| crystal | symmetry | functional | result |
|---|---|---|---|
| Fe7Co | No. 187 | EAM (force field) | conventional cell volume (Z = 1) 93.90 Å³; volume per atom 11.74 Å³ |
| NbPt3 | Pm-3m | LDA | unit-cell volume (Z = 1) 60.32 Å³ |
| UW3N8 | No. 221 | TM | volume of the unit cell 124.6 Å³; number of formula units Z 1 |
| α-Ta3Ge | - | LDA | unit cell volume 531.8 Å³; number of atoms in the cell 32; volume per atom 16.62 Å³ |